First-principles data

tetragonal GaPd4Sb3Sr2 (P-4m2) by r2SCAN => interband part of Im ε(ω) at a photon energy of 0.5 eV 54, interband part of Im ε(ω) at a photon energy of 0.75 eV 35, interband part of Im ε(ω) at a photon energy of 1 eV 22, interband part of Im ε(ω) at a photon energy of 1.25 eV 18, interband part of Im ε(ω) at a photon energy of 1.5 eV 17, interband part of Im ε(ω) at a photon energy of 2 eV 9.3
tetragonal As2CoMnSr (I-4m2) by r2SCAN => average Bader charge of Sr 1.46 e, average Bader charge of Mn 0.78 e, average Bader charge of Co 0.25 e, average Bader charge of As -1.24 e
tetragonal AuBa4Zn (P4/mmm) by r2SCAN+rVV10 => d ln μ/d ln V of the magnetic moment μ 2.84, bulk modulus (K) 17.6 GPa
triclinic Cu9Na6O32P8 (P-1) by r2SCAN => E_hull 0.0 meV per atom, crystal binding energy relative to isolated atoms 4.81 eV atom⁻¹, ρ_calc 3.89 g/cm³
tetragonal IrMoTa2 (P4/mmm) by r2SCAN => bare plasma frequency ωpl 5.27 eV, rms electron group velocity at EF 5.79 ×10⁵ m/s, bulk resistivity × electron mean free path 10.7 ×10⁻¹⁶ Ω m², plasma frequency along the direction where it is lowest 4.94 eV, plasma frequency along the direction where it is highest 5.86 eV, resistivity × MFP along the best axis 8.47 ×10⁻¹⁶ Ω m²
cubic Ag3FPo (Pm-3m) by HSE06 => theoretical band gap Eg 0.00 eV
tetragonal MnO4Sn (I-4m2) by r2SCAN+U => Mn atomic magnetic moment μ(Mn) 2.69 μB
monoclinic In3IrSn (C2/m) by r2SCAN => real permittivity ε′ at 633 nm -5.6, imaginary permittivity ε″ at 633 nm 17
In3BN2P2 (P-4m2) by PBEsol => average volume per atom 16.6 Å³ per atom
Sr2YNi9 (R-3m) by r2SCAN + SOC => magnetization due to electron spin 0.16 T
Pm-3m ZrRh3(111) on I41/amd BaCu2O2(100) by r2SCAN+rVV10 => shortest nearest-neighbor distance across the interface 2.14 Å, dipole potential step across the interface 2.12 eV
orthorhombic IrSr2Zn (Amm2) by r2SCAN => lattice constant a 4.377 Å, lattice parameter b 4.551 Å, unit-cell edge length c 11.17 Å, ρ_calc 6.460 g/cm³, mean nearest-neighbour distance 2.810 Å
monoclinic Ca2CoO6V (P2_1/m) by r2SCAN+U => electric field gradient Vzz at Co 12.3 ×10²¹ V/m², EFG asymmetry (Co) 0.02, unsigned quadrupole coupling constant (QCC) of Co 125 MHz, highest Co NQR frequency 26.8 MHz, electric field gradient Vzz at V 3.96 ×10²¹ V/m², EFG asymmetry (V) 0.10
EuB2O4 (Pbcn) by r2SCAN shifted to the HSE06 gap => theoretical onset–gap separation (E_onset − E_gap) 1.07 eV, lowest photon energy with direct absorption coefficient α_dir ≥ 10 μm⁻¹ 3.63 eV, coefficient of direct absorption for 589 nm light 0.00 per μm, ideal solar cell efficiency for a 0.5 μm thick absorber with direct absorption only 3.4 %
tetragonal Mo3TaW2 (P4mm) by HSEsol => theoretical band gap Eg 0.00 eV
tetragonal AgInSe2, point defect Yb_Ag, growth conditions most conducive to defect formation by r2SCAN+rVV10 with HSE06 band edges (remark: further charges may be stable) => defect formation energy ΔHD,q (q = +2, EF = EV) 0.45 eV, defect formation energy ΔHD,q (q = +1, EF = EV) 0.32 eV